PuCu2Cs2O6 (#12)
functional: r2SCAN+U
energy of formation: -1.8 eV per atom